Computed values

Q: What does r2SCAN give for Ca2Pt12Ge7 (P-3, trigonal)?
A: The Fermi-level DOS including spin-orbit effects is 0.37 per eV per atom.

Task: estimate the r2SCAN result for ZrTaRu2 (Fm-3m, cubic).
Answer: Fermi-level DOS including spin-orbit effects 0.73 per eV per atom and binding energy per atom relative to free atoms (SOC included) 6.85 eV per atom

Q: What does r2SCAN give for BaPtP2 (Cm, monoclinic)?
A: The Fermi-level DOS including spin-orbit effects is 0.03 per eV per atom.

Task: estimate the r2SCAN result for Zr6RuIr (I4/mmm, tetragonal).
Answer: Fermi-level DOS including spin-orbit effects 0.80 per eV per atom and binding energy per atom relative to free atoms (SOC included) 6.14 eV per atom

Task: estimate the r2SCAN result for Pd3Pt3Sn2 (Pmmm, orthorhombic).
Answer: Fermi-level DOS including spin-orbit effects 0.27 per eV per atom

Q: What does r2SCAN give for TaMo2 (P-3m1, trigonal)?
A: The Fermi-level DOS including spin-orbit effects is 0.48 per eV per atom.

Task: estimate the r2SCAN result for Ca3Zn2Sn3 (Cmcm, orthorhombic).
Answer: Fermi-level DOS including spin-orbit effects 0.19 per eV per atom

Task: estimate the r2SCAN result for Sc2MgHfP4 (P2/m, monoclinic).
Answer: Fermi-level DOS including spin-orbit effects 0.11 per eV per atom and binding energy per atom relative to free atoms (SOC included) 5.02 eV per atom

Task: estimate the r2SCAN result for AgAu4 (I4/m, tetragonal).
Answer: Fermi-level DOS including spin-orbit effects 0.27 per eV per atom

Q: What does r2SCAN give for RhIr2Pt2 (C2/m, monoclinic)?
A: The Fermi-level DOS including spin-orbit effects is 1.18 per eV per atom and the binding energy per atom relative to free atoms (SOC included) is 5.64 eV per atom.

Q: What does r2SCAN give for CrAu14Ge (Amm2, orthorhombic)?
A: The Fermi-level DOS including spin-orbit effects is 0.34 per eV per atom.

Task: estimate the r2SCAN+rVV10 result for Y6Te2Se (C2/m).
Answer: Fermi-level DOS including spin-orbit effects 0.55 per eV per atom

Q: What does r2SCAN give for La2Pd3AuAs4 (P-4m2, tetragonal)?
A: The Fermi-level DOS including spin-orbit effects is 0.35 per eV per atom.

Q: What does r2SCAN give for ZrNiPtZn (F-43m, cubic)?
A: The Fermi-level DOS including spin-orbit effects is 0.37 per eV per atom and the binding energy per atom relative to free atoms (SOC included) is 4.84 eV per atom.

Q: What does r2SCAN+rVV10 give for Y2ScTe4 (C2/m, monoclinic)?
A: The Fermi-level DOS including spin-orbit effects is 0.24 per eV per atom.

Q: What does r2SCAN give for HfZrGe4 (Amm2)?
A: The Fermi-level DOS including spin-orbit effects is 0.26 per eV per atom.